DFT results

Compound	Space group	Functional	Conventional cell volume [Å³]	Number of formula units Z
orthorhombic Ba4SeTe3	#47	vdW-DF3-opt2	329.3	1